Simulation summary

hexagonal Na₃Sc₃Ga₂N₆ (P6̄, No. 174) was studied in SevenNet-l3i5 (machine-learned potential), where its elastic stiffness constant C44 equals 47.68 GPa, its polycrystalline Poisson's ratio ν (Hill average) equals 0.271, its polycrystalline longitudinal sound velocity equals 6.125 km/s, its polycrystalline shear wave velocity equals 3.432 km/s and its Debye temperature from elastic constants equals 474.1 K.